{"formula": "alpha-quartz GeO2", "sg": "P3221", "case": "-0.75% uniaxial strain along [1-100]", "xc": "PBEsol", "ΔE vs. the undeformed cell [meV/atom]": 0.201, "σ (uniaxial, tension positive) [GPa]": -0.353}
{"formula": "AlInN2", "sg": "R-3m, no. 166", "case": "(0001) plane strained biaxially by +2%", "xc": "PBEsol", "modulus of rigidity (Hill average) [GPa]": 117.9, "VRH-averaged elastic modulus E [GPa]": 292.0, "elastic tensor component C11 [GPa]": 350.9, "elastic tensor component C12 [GPa]": 114.7, "elastic tensor component C13 [GPa]": 80.75}
{"formula": "Nb2LaRbO7", "sg": "Ima2, no. 46", "xc": "PBEsol", "net magnetization [μB/atom]": 0.00}
{"formula": "LiBiS2", "sg": "Fd-3m", "xc": "r²SCAN", "formation enthalpy [eV/atom]": -0.85}